Calculated properties

With r2SCAN with HSE06 band edges, we obtain for S on P's site in Ag2Cd3P10 (R3m) (site 9b at 0.18 0.82 0.24, in the growth that favours it most) an energy of formation for net charge +1 with the electron chemical potential at the VBM of 0.53 eV, an energy of formation for net charge 0 with the electron chemical potential at the VBM of 1.74 eV and an energy of formation for net charge -1 with the electron chemical potential at the VBM of 2.97 eV.
Calculations on orthorhombic BiAg<sub>6</sub>Au<sub>2</sub> (Immm, no. 71) with BEEF-vdW (remark: doubtful) yield a D(E) averaged from about 0.2 eV below to about 0.2 eV above E<sub>F</sub> of 0.280 states/eV per atom.
With r2SCAN+SOC, we obtain for the (111) facet of cubic Rh<sub>3</sub>Ir (Pm-3m, no. 221) (6.6 Å slab) a D(E) averaged from about 0.2 eV below to about 0.2 eV above E<sub>F</sub> of 1.567 states/eV per atom.
With r²SCAN, we obtain for S<sub>O</sub>-V<sub>Hf</sub> in monoclinic hafnium(IV) oxide (remark: S_O–v_Hf can rearrange into a lower defect) a charge-state transition level (2-/4-) referenced to the VBM of 2.60 eV.